| crystal | space group | case | theory | remark | result |
|---|---|---|---|---|---|
| Co6Ge2C | P4/mmm, #123 | - | DFT-r2SCAN | - | DOS at the Fermi level 0.45 per eV per atom |
| Zr3Se | Pnma | - | DFT-r2SCAN | - | Zr–Se nearest-neighbor distance 2.75 Å |
| amorphous As30Ge20Te50 | - | - | r2SCAN+rVV10 | a learned potential made the glass | vibrational specific heat (harmonic, T = 500 K) 0.244 J/g·K; vibrational specific heat (harmonic, T = 600 K) 0.245 J/g·K |
| IrCu2Zn6 | P-3m1, #164 | - | DFT-r2SCAN | - | Vzz(Cu) 0.01 ×10²¹ V/m² |
| K3NpF6 | P2_1/c, #14 | - | DFT-r2SCAN | - | electron m* at 3° relative to the a–b plane normal 0.56 m_0; conduction-band effective mass normal to that direction 0.58 m_0 |
| CeEuCo4Si4 | P4/mmm, #123 | - | DFT-r2SCAN | - | Co–Si nearest-neighbor distance 2.27 Å; Ce–Co nearest-neighbor distance 3.10 Å; Eu–Si nearest-neighbor distance 3.12 Å |
| ZrTi2Pd3 | P4/mmm | - | DFT-r2SCAN | - | Zr 4d partial density of states at the Fermi level per eV per Zr atom 0.99; Ti 3d partial density of states at the Fermi level per eV per Ti atom 1.27; Pd 4d partial density of states at the Fermi level per eV per Pd atom 0.29 |
| Am2O2Se | P-3m1, #164 | - | DFT-r2SCAN | One compound that might be among its lowest competing phases, Am10OSe14 (structure by analogy, space group I4_1/acd, with 100 atoms in its primitive cell), went uncalculated, so the energy above the hull may be too low | E_above_hull 0.0 meV atom⁻¹ |
| layered perovskite NaYTiO4 | Pbcm, #57 | (211)-oriented surface, outermost layer Na2O, subsurface 2 O | DFT-r2SCAN | - | E − E_VBM of occupied surface states 0.25 eV; isotropic surface stress f (tensile positive) 1.4 N/m |
| C12H18Dy2N2NiO20 | P-1, #2 | - | r2SCAN+U+rVV10 | - | H–O nearest-neighbor distance 0.97 Å; N–H nearest-neighbor distance 1.01 Å; H–C nearest-neighbor distance 1.09 Å; C–O nearest-neighbor distance 1.25 Å; Ni–O nearest-neighbor distance 2.05 Å; Dy–O nearest-neighbor distance 2.25 Å |
| disodium disilicate | P2_1/c, #14 | - | DFT-r2SCAN | - | electron polaron coupling constant α 2.44; conduction-band polaron binding energy 173 meV; polaron effective mass m*p (electron) 0.81 m_0; average ħω_LO 69 meV |
| Ba7Al4Ge9 | Fmm2 | - | DFT-r2SCAN | - | average Bader volume of Ba 29.5 Å^3; average Bader volume of Al 14.7 Å^3; average Bader volume of Ge 35.3 Å^3 |
| NaBaFe2F9 | P2_1/c, #14 | - | r2SCAN+U | - | effective mass of holes at 9° to the a-axis 6.0 m_0; hole effective mass mh* at 9° from the (001) normal 33 m_0 |
| ZrNb2Mo2 | Cmcm, #63 | (001)-oriented surface, film thickness 9.3 Å | r2SCAN+rVV10 | - | surface formation energy 2.54 J/m^2 |
| amorphous W40Ni25P25B10 | - | - | DFT-r2SCAN | a learned potential made the glass | DC electrical resistivity at 300 K in the Kubo–Greenwood formalism 209 μΩ cm |
| Sr2Au7Sb | P-4m2, #115 | - | DFT-HSE06 | - | calculated band gap Eg 0.00 eV |